DFT results

- ferroelectric LiNbO3 [R3c], Ga substitutional on Li, growth conditions most conducive to defect formation: r²SCAN with HSE06 band edges (remark: further charges may be stable) ΔH_f (E_F = E_VBM + E_g/2) -2.45 eV
- Sm(IO3)3 [P21/c], O self-interstitial, host decomposition products as atomic reservoirs: r²SCAN with HSE06 band edges (remark: further charges may be stable) ΔH_f (E_F = E_VBM + E_g/2) 1.68 eV